[r2SCAN meta-GGA] LaCu7O12 (space group Im-3), (211) surface, ending in O over 2 Cu (out of LaCu3) and O: work function = 6.4 eV
[DFT (PBEsol)] ordered Mg₀.₆Zn₀.₄S (space group I4̄m2, no. 119): volume = 21 Å³/atom
[r2SCAN+rVV10] P63/mmc Ti(0001) on R-3c IrF3(0001) (remark: this method failed a lab check: work of separation): work of separation = 9.10 J/m²
[r2SCAN meta-GGA] ScAsO3 (space group R3m), at 600 K: frequency below which heat is carried in 100 nm grains (50%) = 75 cm-1, frequency below which heat is carried in 100 nm grains (90%) = 151 cm-1
[r2SCAN meta-GGA] Nb₅VW₂ (space group I4/mmm, no. 139): nearest neighbours (Nb–W) = 2.78 Å, nearest neighbours (Nb–Nb) = 2.82 Å, nearest neighbours (Nb–V) = 2.82 Å
[r2SCAN meta-GGA] Sc4Pb3Ge (space group Cm): volume = 24 Å³/atom
[r2SCAN with spin–orbit coupling] Zr₂FeGe₂ (space group P4/mbm, no. 127): orbital moments (spins along c, Fe) = 0.059 μB
[r2SCAN+U] Sc₂GaTiO₅ (space group Cm, no. 8): density = 3.86 g/cm³, states at Fermi level = 0.042 per eV per atom
[r2SCAN+SOC] Ta5Sn (space group Cmmm), (010) surface, 6.8 Å film: density of states within about 0.2 eV of the Fermi level = 1.446 states/eV per atom
[r2SCAN meta-GGA] V₃Mn₂Ru (space group P3̄m1, no. 164): density = 7.47 g/cm³, cohesive energy = 4.72 eV/atom, states at Fermi level = 0.536 per eV per atom
[r2SCAN meta-GGA] In₂AlN₃ (space group Cmc2₁, no. 36): quadrupole coupling size (Al) = 0.587 MHz, highest NQR line (Al) = 0.172 MHz
[MACE-MPA-0 (machine-learned potential)] Lu₄SbSe₃ (space group I4/mmm, no. 139): bulk modulus = 78 GPa